formula; symmetry; system; functional; migration energy for three-dimensional diffusion [eV]
rhombohedral magnesium hafnate; R3c, #161; vacancy-mediated O self-diffusion, ion charge: -2, path: the easiest that leads in all three directions; r²SCAN on a learned potential's paths; 0.88